Calculated properties

Compound  Symmetry  Method  Density-of-states mass md* for holes [m_0]  Effective density of states for holes at T = 300 K [cm⁻³]  Energy offset between the first and second valence bands [eV]
V2O3(SeO3)2  #14  r2SCAN+rVV10  4.0  2e+20  0.01